Calculated properties

MgZrAg2 (space group P4/mmm) / DFT-r2SCAN / cell volume V: 76.16 Å³ / number of atoms in the cell: 4 / volume per atom: 19.04 Å³
h-boron nitride (space group P63/mmc) / DFT (LDA) / cell volume V: 34.17 Å³ / number of formula units Z: 2 / volume per atom: 8.544 Å³
MgBeAl3BO8 (space group Pmn21) / DFT-r2SCAN / volume of the unit cell (Z = 2): 234.9 Å³ / volume per atom: 8.390 Å³
Y4In5Se3 (space group C2/m) / SevenNet-l3i5 (machine-learned potential) / volume of the conventional unit cell: 600.1 Å³ / number of atoms in the cell: 24